DFT results

1. C10H9BrRu [P2_1/m, monoclinic]: r2SCAN+rVV10 EFG Vzz (Ru) 12.2 ×10²¹ V/m², ηQ(Ru) 0.04, magnitude of CQ(Ru) 135 MHz, highest-frequency Ru NQR line 40.6 MHz, EFG Vzz (Br) 76.2 ×10²¹ V/m², ηQ(Br) 0.01